Computed values

Formula; Symmetry; Functional; Centre of the most intense infrared absorption band [cm-1]; Maximum IR mode intensity [km/mol]; IR intensity summed over all modes [km/mol]; Maximum polar LO phonon wavenumber [cm-1]; expt.
Pr2CuO4 (praseodymium cuprate); #64; r2SCAN and HSE06; 247; 1728; 5467; 731; -
indium aluminum arsenide In2AlAs3; #119; r2SCAN+rVV10 and r2SCAN; 330; 627; 1539; 362; -
GaS; R3m; r2SCAN+rVV10 and r2SCAN; 296; 433; 496; 366; -
double perovskite NaNd2IrO6; -; r2SCAN and HSE06; 411; 1054; 8153; 704; -
niobium vanadium fluoride NbVF6; #2; r2SCAN+U and HSE06; 531; 923; 2945; 652; -
Na4MoO2N2; #2; DFT (r2SCAN); 809; 1329; 4224; 935; -
Cu2HgSiSe3S; #8; DFT (r2SCAN); 464; 530; 1959; 481; -
Tm(SeO3)Cl; #62; DFT (r2SCAN); 657; 990; 3437; 913; -
A-site-ordered perovskite ErCu3Fe4O12; -; r2SCAN+U and PBEsol+U; 503; 11726; 19389; 614; -
perovskite KCoF3; Pm-3m; r2SCAN+U and HSE06; 443; 573; 1050; 527; -
double perovskite Sr2AlTaO6; Fm-3m; DFT (r2SCAN); 278; 5084; 10469; 778; -
barium strontium zirconium oxide BaSr3Zr4O12; #6; DFT (r2SCAN); 208; 2891; 26087; 791; -
GaP; P42/mnm; DFT (r2SCAN); 365; 276; 609; 414; GaP (zincblende, F-43m): zone-centre LO phonon = 403 cm⁻¹ (Raman)
cubic perovskite lithium barium fluoride; -; DFT (r2SCAN); 379; 681; 1366; 501; -
CsO3 (cesium ozonide); #14; r2SCAN and HSE06; 868; 455; 764; 1081; -
Rb3NaW2O8; P-3m1; DFT (r2SCAN); 834; 2192; 4660; 953; -